Y3Co2Ge4 (100) (space group C2/m), a half-occupied layer of Y termination above Ge; r2SCAN; magnetization integrated within the sphere around each topmost Co atom 1.02 Bohr magnetons
ReCoBe (space group Imma), (121) surface; r2SCAN; E_vac − E_F 4.88 eV
PuS2 (space group P-3m1); r²SCAN+rVV10; net magnetic moment μ 0.00 μ_B/atom
hexagonal Ta2N (space group P-31m); r2SCAN; vibrational free energy at 50 K 55 meV per atom; vibrational free energy at 100 K 52 meV per atom; vibrational free energy at 200 K 39 meV per atom; vibrational free energy at 298 K 17 meV per atom; vibrational free energy at 600 K -87 meV per atom; vibrational free energy at 1000 K -283 meV per atom